Calculated properties

According to r2SCAN with HSE06 band edges, a boron vacancy defect (VB) in o-MgB<sub>12</sub>C<sub>2</sub> (8h site at (0, 0.09, 0.68)) has a zero-phonon energy for hole capture at a centre of charge -1 of 1.84 eV, a lattice relaxation energy for hole capture by the -1 charge state of 0.29 eV, an average phonon energy ⟨ħω⟩ for hole trapping at a defect of charge -1 of 64 meV and a vertical emission energy for radiative hole capture by the -1 state of 1.55 eV.
At the r2SCAN with HSE06 band edges level, a substitutional molybdenum impurity at the arsenic site (MoAs) in SrAs<sub>2</sub>O<sub>6</sub> (space group No. 162) shows a zero-phonon energy for hole capture at a centre of charge 0 of 3.00 eV, a lattice relaxation energy for hole capture by the 0 charge state of 0.96 eV, an average phonon energy ⟨ħω⟩ for hole trapping at a defect of charge 0 of 77 meV, a lower bound on the Huang–Rhys factor S for hole capture in charge state 0 of 12.5 and a vertical emission energy for radiative hole capture by the 0 state of 2.04 eV.
According to r2SCAN with HSE06 band edges, a substitutional arsenic impurity at the sulfur site (AsS) in Th<sub>2</sub>S<sub>5</sub> (space group No. 60) (8d site (0.1, 0.4, 0.15)) (remark: further charges may be stable) has a zero-phonon energy for electron capture at a centre of charge 0 of 2.12 eV, a reorganisation energy λ for electron capture by a centre of charge 0 of 0.40 eV, an average phonon energy for electron capture in charge state 0 of 21 meV, a lower bound on the Huang–Rhys factor S for electron capture in charge state 0 of 19.4, a classical barrier for nonradiative electron capture in the 0 charge state of 1.85 eV and a PL band maximum ħω_max for radiative capture of a CBM electron in charge state 0 of 1.72 eV.
At the r2SCAN+rVV10 with HSE06 band edges level, Ho on Mo's site in 2H-MoSeS (space group P63mc) (remark: further charges may be stable) shows a zero-phonon energy for electron capture at a centre of charge 0 of 1.08 eV, a reorganisation energy λ for electron capture by a centre of charge 0 of 0.03 eV, a PL band maximum ħω_max for radiative capture of a CBM electron in charge state 0 of 1.04 eV and a photoluminescence linewidth at 300 K for recombination of a conduction-band electron with the defect in charge state 0 of 0.10 eV.